DFT results

When amorphous Ge22Te55Se23 is calculated with DFT-r2SCAN (remark: a learned potential made the glass), the zero-frequency dielectric constant is 18.953.
We ran DFT-r2SCAN on amorphous 60ZnO-20GeO2-20WO3 (mol%) (remark: a learned potential made the glass) and found that its zero-frequency dielectric constant is 12.9.
We ran DFT-r2SCAN on amorphous Ta58Nb34Ti8 oxide (remark: a learned potential made the glass) and found that its zero-frequency dielectric constant is 21.433.
When amorphous 68.9HfO2-13La2O3-18.1SiO2 (mol%) is calculated with DFT-r2SCAN (remark: a learned potential made the glass), the zero-frequency dielectric constant is 17.265.